First-principles data

At the r2SCAN+rVV10 level, Sb$_{3}$AsTe$_{2}$ in C2/c, #15 shows a volume of the conventional unit cell of 685.2 Å³ and a number of atoms in the cell of 24.
According to PBEsol, YAg$_{4}$Zn$_{2}$ in I4/mmm, #139 has a volume of the conventional unit cell (14 atoms) of 246.1 Å³ and a volume per atom of 17.58 Å³.
At the rev-vdW-DF2 level, Mo$_{2}$SSe$_{3}$ in Pm, #6 shows a volume of the conventional unit cell (6 atoms) of 121.8 Å³.
According to r²SCAN, Ir3Zn4 in P63/m has a volume of the conventional unit cell of 194.2 Å³, a number of atoms in the cell of 14 and a volume per atom of 13.87 Å³.
At the HSE06 level, BaRuPb2O6 in R-3 shows a volume of the conventional unit cell (hexagonal axes) of 477.3 Å³, a number of atoms in the cell of 30 and a volume per atom of 15.91 Å³.
According to PBEsol, HfSn in R-3m has a volume of the conventional unit cell (hexagonal axes) of 129.6 Å³ and a number of atoms in the cell of 6.
At the r²SCAN level, Gd$_{6}$CoCuCd in Immm, #71 shows a volume of the conventional unit cell (36 atoms) of 964.1 Å³.
At the r²SCAN level, Pd2InGa in P4/mmm shows a volume of the conventional unit cell of 64.02 Å³ and a number of atoms in the cell of 4.
According to PBEsol, Pb$_{2}$Sn$_{2}$S$_{3}$Te in P$\bar{1}$, #2 (remark: doubtful: it relaxed to a cell whose proportions differ from the given one's by over 8%) has a volume of the conventional unit cell (8 atoms) of 210.5 Å³ and a volume per atom of 26.32 Å³.
According to r²SCAN, Ce$_{3}$Si$_{2}$B$_{12}$ in Cmmm, #65 has a volume of the conventional unit cell of 400.2 Å³, a number of atoms in the cell of 34 and a volume per atom of 11.77 Å³.
At the BEEF-vdW level, TiSiC2 in Pmn21 shows a volume of the conventional unit cell (8 atoms) of 94.63 Å³.
According to r²SCAN, La$_{2}$Pd$_{4}$Ga$_{3}$ in Cmce, #64 has a volume of the conventional unit cell (Z = 4) of 690.8 Å³.
At the r²SCAN level, Ba3Ti2Te6 in I4/mmm (remark: doubtful: the cell isn't fully relaxed) shows a volume of the conventional unit cell (Z = 2) of 808.5 Å³.
According to r²SCAN, LaPaB$_{8}$ in P4$_{2}$/mnm, #136 has a volume of the conventional unit cell (Z = 4) of 424.8 Å³.
At the PBEsol level, TiTaAuN in P$\bar{3}$m1, #164 shows a volume of the conventional unit cell (Z = 2) of 109.4 Å³ and a volume per atom of 13.68 Å³.
At the HSE06 level, Be$_{2}$Zn$_{2}$TeSe$_{3}$ in Pm, #6 shows a volume of the conventional unit cell of 170.2 Å³, a number of atoms in the cell of 8 and a volume per atom of 21.27 Å³.